Q: What does r2SCAN+rVV10 give for Nb₂PdTe₆ (201̄) (C2/m, No. 12)?
A: The surface energy σ is 0.26 J/m^2.

Task: estimate the r2SCAN result for Y₄RhSn₄ (100) (C2/m, No. 12).
Answer: surface energy σ 1.06 J/m^2

Q: What does PBEsol give for Ni₈P (101) (I4/mmm, No. 139) (9.4 Å film)?
A: The surface energy σ is 2.52 J/m^2.

Q: What does optB88-vdW give for the (100) surface of Pd3Se (Cmcm) (3.8 Å film) (remark: doubtful: it includes the strain energy of another functional's geometry)?
A: The surface energy σ is 1.43 J/m^2.

Task: estimate the PET-OMAD-S (machine-learned potential) result for the (001) surface of michenerite (PdBiTe) (10.0 Å film).
Answer: surface energy σ 0.48 J/m^2

Task: estimate the r2SCAN+rVV10 result for Cd₄In₈Sn₄AsP₁₅ (121) (Cm, No. 8).
Answer: surface energy σ 0.84 J/m^2

Task: estimate the LDA result for the (010) surface of Y2S3 (Pnma) (5.7 Å film) (remark: doubtful: it includes the strain energy of another functional's geometry).
Answer: surface energy σ 1.15 J/m^2

Q: What does r2SCAN give for LiTa₂B₆ (101̄1) (P6/mmm, No. 191)?
A: The surface energy σ is 2.62 J/m^2.